Simulation summary

Task: estimate the PBE result for tetragonal BaAuAl₃ (I4mm, #107).
Answer: total spin moment 0.00 μB/formula unit

Q: What does vdW-DF-cx give for monoclinic AgAuNi₁₀ (C2/m, #12) (remark: another spin order may be lower)?
A: The total spin moment is 5.25 μB/formula unit.

Q: What does r2SCAN give for CuAlSi2P4 (I-4)?
A: The total spin moment is 0.00 μB/formula unit.

Task: estimate the r2SCAN result for orthorhombic BaCaGe (Pnma, #62).
Answer: total spin moment 0.00 μB/formula unit

Q: What does r2SCAN give for cubic Ti₂TaNb (Fm3̄m, #225)?
A: The total spin moment is 0.00 μB/formula unit.

Task: estimate the PBE result for tetragonal Sc₃W₁₅In₂ (P4/mmm, #123).
Answer: total spin moment 0.41 μB/formula unit

Q: What does r²SCAN+rVV10 give for monoclinic Rb₄SrGd₂ThO₈ (C2/m, #12)?
A: The total spin moment is 0.00 μB/formula unit.

Q: What does B3LYP give for cubic Mg₂₆PdSe₂₇ (Fm3̄m, #225) (remark: the magnetic order is undecided)?
A: The total spin moment is 2.00 μB/formula unit.

Task: estimate the r²SCAN+U+rVV10 result for orthorhombic Rb₂TlTiCl₆ (Pmmn, #59).
Answer: total spin moment 1.0 μB/formula unit

Q: What does r²SCAN+rVV10 give for orthorhombic BaHo₂Te₄ (Pnma, #62) (remark: 4f moments left out)?
A: The total spin moment is 0.00 μB/formula unit.

Task: estimate the HISS result for orthorhombic CaPdMn (Imma, #74) (remark: not the ground state).
Answer: total spin moment 4.33 μB/formula unit

Task: estimate the r2SCAN result for CdAu2SnS4 (P2/c).
Answer: total spin moment 0.00 μB/formula unit

Task: estimate the r2SCAN result for orthorhombic WMnCo (Imma, #74).
Answer: total spin moment 0.00 μB/formula unit

Task: estimate the optPBE-vdW result for tetragonal Ti₂FeCu₉ (P4/mmm, #123) (remark: doubtful; another spin order may be lower).
Answer: total spin moment 4.41 μB/formula unit

Q: What does r²SCAN+rVV10 give for monoclinic PSeBr (P2₁/c, #14)?
A: The total spin moment is 0.00 μB/formula unit.

Q: What does r2SCAN give for half-Heusler LaPtBi (F-43m)?
A: The total spin moment is 0.00 μB/formula unit.